Calculated properties

PET-OMAD-S (machine-learned potential) gives CdS2SeZn2 (space group R3m) a ΔHf of -0.68 eV/atom. r²SCAN gives O3-type CrNaS2 a ΔHf of -1.27 eV/atom. MACE-MPA-0+D3(BJ) (machine-learned potential) predicts that BrClH4Hg2P2 (space group Pmm2) has a ΔHf of -0.31 eV/atom. r²SCAN predicts that ordered Ba0.5Ca0.5SnSb2 (space group P21/m) has a ΔHf of -0.59 eV/atom. rev-vdW-DF2 predicts that CuLaNiSi (space group P-6m2) (remark: doubtful: it includes the strain energy of another functional's geometry) has a ΔHf of -0.52 eV/atom. TPSS predicts that LaLuO3 (space group P2/m) (1 + 1 superlattice) (remark: doubtful: it includes the strain energy of another functional's geometry) has a ΔHf of -3.48 eV/atom. r²SCAN+rVV10 gives Al2O5Sn (space group P2/m) a ΔHf of -2.78 eV/atom. r²SCAN predicts that P2Pd4Pt3 (space group P-1) has a ΔHf of -0.38 eV/atom.